Task: estimate the DFT (r2SCAN) result for marcasite FeTe2 (Pnnm).
Answer: unit cell volume (6 atoms) 127.1 Å³

Q: What does EAM (force field) give for Fe3Co2Ni (P4/mmm)?
A: The conventional cell volume is 68.55 Å³, the number of formula units Z is 1 and the volume per atom is 11.42 Å³.

Q: What does DFT (PBE) give for BiSc<sub>2</sub>AlO<sub>6</sub> (R3)?
A: The volume of the conventional unit cell (hexagonal axes) is 366.2 Å³ and the number of atoms in the cell is 30.

Q: What does Stillinger-Weber (force field) give for Cd<sub>5</sub>SeTe<sub>4</sub> (R3m)?
A: The unit cell volume (hexagonal axes) is 980.0 Å³ and the number of formula units Z is 3.

Q: What does DFT (r2SCAN) give for In<sub>6</sub>AlSb<sub>7</sub> (I-4m2)?
A: The unit-cell volume is 961.0 Å³, the number of formula units Z is 2 and the volume per atom is 34.32 Å³.

Q: What does DFT (r2SCAN) give for Pd<sub>8</sub>ZnSb<sub>2</sub> (Immm)?
A: The cell volume (Z = 2) is 357.9 Å³ and the volume per atom is 16.27 Å³.

Task: estimate the DFT-LDA result for Nb (Im-3m).
Answer: cell volume 34.12 Å³ and number of atoms in the cell 2

Q: What does DFT (r2SCAN) give for Ge3Te4 (Cmmm)?
A: The cell volume is 391.3 Å³ and the number of atoms in the cell is 14.

Q: What does DFT (r2SCAN) give for HfOsP (Pnma)?
A: The unit-cell volume is 180.7 Å³, the number of formula units Z is 4 and the volume per atom is 15.06 Å³.

Q: What does vdW-DF3-opt1 give for ordered Ga<sub>0.25</sub>Sc<sub>0.25</sub>In<sub>0.5</sub>N (I-4m2)?
A: The cell volume is 185.6 Å³ and the number of atoms in the cell is 16.

Q: What does HSEsol give for NaMgBi (P4/nmm)?
A: The volume of the conventional unit cell (6 atoms) is 170.0 Å³.

Task: estimate the DFT (r2SCAN) result for Cs<sub>2</sub>Tl<sub>3</sub>Cl<sub>5</sub> (C2/m).
Answer: conventional cell volume (Z = 2) 744.5 Å³

Q: What does DFT (r2SCAN) give for InGe<sub>14</sub>Sb (F-43m)?
A: The conventional cell volume is 1565 Å³, the number of atoms in the cell is 64 and the volume per atom is 24.45 Å³.

Task: estimate the r2SCAN+rVV10 result for CeAm<sub>2</sub>Po<sub>3</sub> (Immm).
Answer: conventional cell volume (Z = 2) 427.1 Å³ and volume per atom 35.59 Å³

Task: estimate the r2SCAN+D3(BJ) result for In<sub>5</sub>GaP<sub>6</sub> (C222).
Answer: unit cell volume 586.4 Å³ and number of formula units Z 2

Q: What does MACE-MPA-0 (machine-learned potential) give for LaNdZr<sub>2</sub>O<sub>7</sub> (Imma)?
A: The cell volume (Z = 4) is 636.6 Å³.

Task: estimate the DFT (PBE) result for LuCu<sub>5</sub>S<sub>4</sub> (P2/c).
Answer: volume of the conventional unit cell 338.2 Å³ and number of formula units Z 2

Task: estimate the DFT (r2SCAN) result for Pd2PtSn (P4/mmm).
Answer: cell volume V 64.40 Å³, number of formula units Z 1 and volume per atom 16.10 Å³

Task: estimate the hybrid DFT (HSE06) result for Zr2GaP (Cmcm).
Answer: conventional cell volume 300.5 Å³ and number of formula units Z 4

Q: What does MACE-MPA-0 (machine-learned potential) give for ordered Zr<sub>1.5</sub>Ti<sub>0.5</sub>NbN<sub>3</sub> (P3m1)?
A: The unit cell volume is 135.0 Å³ and the number of atoms in the cell is 12.

Q: What does DFT (PBE) give for thallium(I) arsenate (P6<sub>3</sub>mc)?
A: The volume of the conventional unit cell (16 atoms) is 355.4 Å³.

Task: estimate the PET-MAD-S 1.6+D3(BJ) (machine-learned potential) result for rhombohedral barium titanate.
Answer: cell volume (hexagonal axes) 192.8 Å³ and number of atoms in the cell 15

Q: What does DFT (r2SCAN) give for V2O5 (I41)?
A: The cell volume (Z = 4) is 653.0 Å³.

Task: estimate the DFT (r2SCAN) result for Rh2Ir2Pt (C2/m).
Answer: volume of the unit cell (10 atoms) 142.0 Å³ and volume per atom 14.20 Å³